Calculated properties

r2SCAN run on Cu1 Sr1 Te2 (Cmcm, No. 63) finished: unit cell volume = 519.3 Å³, number of formula units Z = 4
PBE run on C2 Si1 Ta1 (P3m1, No. 156) finished: cell volume V (Z = 2) = 99.01 Å³, volume per atom = 12.38 Å³
GFN1-xTB (tight binding) run on Ge1 Si7 (Fmm2, No. 42) finished: unit cell volume = 713.4 Å³, number of formula units Z = 4
r2SCAN run on Ge1 Ta3 (I4̄, No. 82) finished: conventional cell volume (32 atoms) = 553.0 Å³, volume per atom = 17.28 Å³